First-principles data

In15SnBi4 [P4/mmm] by r2SCAN+rVV10 -> ρλ along the worst axis 11.7 ×10⁻¹⁶ Ω m²
c-In2O3, In-site Zr adjacent to In-site Hf by r2SCAN meta-GGA -> pair binding energy (energy cost of separating the pair) for Hf_In⁺¹ + Zr_In⁺¹ → (Hf_In–Zr_In)⁺² -0.28 eV
SnAl2C [R-3m, rhombohedral], lattice fixed to that of GaAl2C by vdW-DF3-opt2 -> calculated band-gap energy 0.00 eV
CsGaCl4 [Pnma, orthorhombic] by r2SCAN+rVV10 -> energy above the convex hull 0.0 meV per atom, energy of cohesion 3.36 eV per atom, ρ_calc 3.04 g/cc
Ti3Cu2Zn [P4/mmm, tetragonal], lattice fixed to that of Sc3Cu2Zn by DFT-LDA -> total magnetic moment per atom 0.26 Bohr magnetons per atom
Au3Ag2In4(11-20) surface [P3m1, trigonal], thickness t = 9.0 Å by vdW-DF3-opt1 -> E_vac − EF 4.55 eV
Au3AgNi2 [P4/mmm, tetragonal] by EAM (force field) -> isotropic shear modulus μ (Hill approximation) 37.05 GPa, E_VRH 102.2 GPa, C11 202.9 GPa, C12 101.2 GPa, C13 128.4 GPa, C33 149.3 GPa
zinkosite (ZnSO4), (110) face, terminated by O over O and O, from the bulk band edges by HSE06 hybrid DFT -> valence band maximum below the vacuum level 8.93 eV
In3CrCl6 [R-3c] by r2SCAN+U+rVV10 -> Weiss temperature 5.5 K
Pd2Pt [P-3m1, trigonal] by r2SCAN meta-GGA -> maximum on-site magnetic moment 0.43 μB, μ_0M_s 0.31 T, magnitude of the spin polarisation P at the Fermi energy 47 %, E(lowest non-FM order) − E(FM) 5 meV per magnetic atom
dittmarite-type NH4MnPO4·H2O by r2SCAN+U+rVV10 -> average Bader charge of N -1.21 e, average Bader charge of H 0.55 e, average Bader charge of Mn 1.59 e, average Bader charge of P 3.86 e, average Bader charge of O -1.50 e
non-crystalline La2O3-ZrO2-GeO2 (36.1 mol% La2O3 and 9.5 mol% GeO2, balance ZrO2) by r2SCAN+rVV10 (remark: a learned potential made the glass) -> isochoric specific heat capacity from harmonic phonons at 100 K 0.176 kJ/(kg K), isochoric specific heat capacity from harmonic phonons at 150 K 0.256 kJ/(kg K), isochoric specific heat capacity from harmonic phonons at 200 K 0.315 kJ/(kg K), isochoric specific heat capacity from harmonic phonons at 250 K 0.355 kJ/(kg K), isochoric specific heat capacity from harmonic phonons at 300 K 0.383 kJ/(kg K), isochoric specific heat capacity from harmonic phonons at 400 K 0.418 kJ/(kg K)
CaSnO3 [Imma] by r2SCAN shifted to the HSE06 gap -> static refractive index n(0) 1.91, ion-clamped dielectric constant 3.65, refractive index at 589 nm 1.95, zero-frequency electronic birefringence Δn(0) 0.027, birefringence (λ = 589 nm) 0.027, Abbe's number 35
LaPt2PdSi2 [P-3m1], (11-20) surface, 10.5 Å film by HSEsol -> calculated band-gap energy 0.00 eV
Ga3Al4BN8 [P3m1, trigonal] by rMS-RPBEl -> hole effective mass (harmonic mean over directions) 0.696 m_0
Sr3Ga2Al4 [C2/m, monoclinic] by r2SCAN meta-GGA -> elastic constant C46 -7.0 GPa
BaIrAl4 [Pmma, orthorhombic] by r2SCAN meta-GGA -> real part of the dielectric function at 633 nm 4.5, absorptive part ε2 of the complex permittivity for 633 nm light 17
SrPbBr [R-3m, rhombohedral] by SevenNet-l3i5 (machine-learned potential) -> volume per atom 35.4 Å3/atom
ZrSnF6 [P2/c, monoclinic] by r2SCAN+rVV10 -> u_rms(F) along a at 298 K 0.115 Å, RMS atomic displacement (F, b axis, 298 K) 0.128 Å, root mean square atomic displacement (F, ∥ c, 298 K) 0.106 Å
ScMoAl2 [Immm] by r2SCAN meta-GGA -> shortest Mo–Al distance 2.77 Å, shortest Sc–Al distance 2.83 Å
TiVO3 [R3c] by r2SCAN+U -> energy separation to the next valence band of the same spin 0.29 eV
CuAu5 [C2/m, monoclinic] by r2SCAN meta-GGA -> average QTAIM atomic volume of Cu 11.6 Å^3, average QTAIM atomic volume of Au 17.7 Å^3
C4H10N16O8 [P-1, triclinic] by r2SCAN+rVV10 -> energy above the convex hull 557 meV per atom, energy of cohesion 4.12 eV per atom, ρ_calc 1.94 g/cc
AlSe [P-6m2, hexagonal], evaluated at temperature T = 600 K by r2SCAN+rVV10 -> median heat-carrier speed in the least thermally conductive direction 1.5 km/s, median τ of heat-carrying phonons along the direction of lowest κ 28 ps